Within HSE06 with spin–orbit coupling, holes in Li3Sc(BO3)2 [P21/c] is found to have a thermoelectric power at 600 K and a carrier density of 1e+18 cm⁻³ of 790 μV K⁻¹, a thermoelectric power at 600 K and a carrier density of 1e+19 cm⁻³ of 591 μV K⁻¹, a thermoelectric power at 600 K and a carrier density of 1e+20 cm⁻³ of 394 μV K⁻¹ and a thermoelectric power at 600 K and a carrier density of 1e+21 cm⁻³ of 200 μV K⁻¹. Within HSE06+D3, AuS2Cl [C222_1] is found to have a mean atomic volume of 25.2 Å³/atom. Electrons as charge carriers in BiCuSCl2 [Cmcm] was studied in HSE06 with spin–orbit coupling, where its thermoelectric power at 300 K and a carrier density of 1e+18 cm⁻³ equals -522 μV K⁻¹, its thermoelectric power at 300 K and a carrier density of 1e+19 cm⁻³ equals -326 μV K⁻¹, its thermoelectric power at 300 K and a carrier density of 1e+20 cm⁻³ equals -144 μV K⁻¹ and its thermoelectric power at 300 K and a carrier density of 1e+21 cm⁻³ equals -32 μV K⁻¹. a Tl(0001)/MgWO4(−111) (wolframite structure) stack was studied in r2SCAN+rVV10 (remark: this method failed a lab check: a work of adhesion's change between two substrates), where its interfacial cleavage energy equals 0.40 J m-2, its adhesion energy Wad (capped at twice the metal's surface energy) equals 0.40 J m-2 and its Young–Dupré contact angle equals 99 °. bismuth cadmium zirconium oxide (BiCd2ZrO6) [R3] was studied in HSE06, where its max abs(m) in O atomic spheres equals 0.16 μB and its max abs(m) in Bi atomic spheres equals 0.12 μB. Within r2SCAN+rVV10, with independent particles, hexagonal Nb5Ge3 is found to have a k (film, λ = 193 nm) of 2.34, a real part of the film's complex refractive index at 193 nm of 2.13 and a layer thickness d (OD = 3, λ = 193 nm) of 45 nm. Electrons as charge carriers in GaSiO3 [P-31m] was studied in r2SCAN with spin–orbit coupling, where its max. power factor/τ (T = 300 K) equals 9.6 ×10¹⁰ W/(m K² s), its max. power factor/τ (T = 600 K) equals 28 ×10¹⁰ W/(m K² s) and its max. power factor/τ (T = 900 K) equals 44 ×10¹⁰ W/(m K² s). palladium tin fluoride (PdSnF6) [P-31c] was studied in SevenNet-0 (machine-learned potential), where its E_form equals -1.91 eV per atom. LiPF6 [R-3] was studied in r2SCAN+rVV10, where its mean atomic volume equals 10.2 Å³/atom. Ag vacancy in AgAlTeSe [I212121] (in the growth that favours it most) was studied in r2SCAN+rVV10 with HSE06 band edges, where its formation energy E_f of the defect with charge 0 for a Fermi level at the top of the valence band equals 1.02 eV and its formation energy E_f of the defect with charge -1 for a Fermi level at the top of the valence band equals 1.12 eV. Within r2SCAN+rVV10, C40H20F8N4O8 [P-1] is found to have a 2p-projected electron count per N site in the occupied bands of 3.5, an occupied N 2p band center relative to the valence band maximum of -5.24 eV, a 2p-projected electron count per F site in the occupied bands of 5.2 and an occupied F 2p band center relative to the valence band maximum of -6.27 eV. Pb2SnO4 [P42/mbc] was studied in r2SCAN, where its ΔE_hull equals 0.0 meV atom⁻¹, its crystal binding energy relative to isolated atoms equals 4.43 eV per atom, its density equals 8.06 g cm⁻³ and its formation energy with SOC equals -1.464 eV per atom.